Task: estimate the r2SCAN result for Y$_3$Al$_3$Si$_2$ (yttrium aluminum silicide) (Cmcm, #63).
Answer: abs. cross section per particle volume (small sphere in water, 400–700 nm) 14 μm²/μm³ and abs. cross section per particle volume (small sphere in water, 700–1350 nm) 5.4 μm²/μm³